DFT results

| Crystal | Space group | Method | Calculated band gap [eV] |
|---|---|---|---|
| BiInLu₂O₆ | R3 | DSH | 4.34 |